DFT results

Within r²SCAN+rVV10 with HSE06 band edges, a cubic PbS(100)/anti-Ruddlesden–Popper Ca4Bi2O(001) stack is found to have a VBO (film relative to the substrate) of -0.894 eV and a CBO (film relative to the substrate) of -1.37 eV.

a tetragonal SnO2(110)/thortveitite-type In2Si2O7(010) stack was studied in r²SCAN+rVV10 with HSE06 band edges, where its VBO (film relative to the substrate) equals -2.16 eV and its CBO (film relative to the substrate) equals -4.08 eV.

Within r²SCAN+rVV10 with HSE06 band edges, a defect chalcopyrite ZnAl2Se4(100)/tetragonal BaSrTi2O6(110) [perovskite (100)] stack is found to have a VBO (film relative to the substrate) of -0.69 eV and a CBO (film relative to the substrate) of -0.77 eV.

Within r²SCAN+rVV10 with HSE06 band edges, P63mc BeO(11-20) on R-3m KErTe2(10-14) (remark: 4f levels left out) is found to have a VBO (film relative to the substrate) of -4.17 eV and a CBO (film relative to the substrate) of 3.77 eV.

Within r²SCAN+rVV10 with HSE06 band edges, Cmcm Ta3N5(110) on Cmc21 Bi2GeO5(100) is found to have a VBO (film relative to the substrate) of 1.55 eV.

Within r²SCAN+rVV10 with HSE06 band edges, an orthorhombic BeSiN2(010)/trigonal CaMg2N2(10-11) stack is found to have a VBO (film relative to the substrate) of -1.32 eV and a CBO (film relative to the substrate) of 1.87 eV.

I-42d ZnSnP2(100) on I-42d MgGeP2(001) was studied in r²SCAN+rVV10 (remark: not checked against measurements), where its VBO (film relative to the substrate) equals 0.33 eV and its CBO (film relative to the substrate) equals -0.06 eV.

Within r²SCAN+rVV10 with HSE06 band edges, a monoclinic BaBiO3(111)/rhombohedral RbErS2(10-14) stack (remark: 4f levels left out) is found to have a VBO (film relative to the substrate) of -0.0393 eV and a CBO (film relative to the substrate) of -2.61 eV.

Within r²SCAN+rVV10 with HSE06 band edges, a tetragonal Sr4As2O(001)/rhombohedral InSe(0001) stack is found to have a VBO (film relative to the substrate) of 0.992 eV and a CBO (film relative to the substrate) of 1.62 eV.

Within r²SCAN+rVV10 with HSE06 band edges, Pnma Ca3SiO(001) on Fd-3m Ge(110), fit 2 is found to have a VBO (film relative to the substrate) of -0.0979 eV and a CBO (film relative to the substrate) of -0.215 eV.

Within r²SCAN+rVV10 with HSE06 band edges, a cubic PbTe(110)/monoclinic V2O5(001) stack is found to have a VBO (film relative to the substrate) of 2.46 eV and a CBO (film relative to the substrate) of 0.00831 eV.

Within r²SCAN+rVV10 with HSE06 band edges, a cubic BaS(100)/monoclinic TaON(11-1) stack is found to have a VBO (film relative to the substrate) of 0.648 eV and a CBO (film relative to the substrate) of 0.636 eV.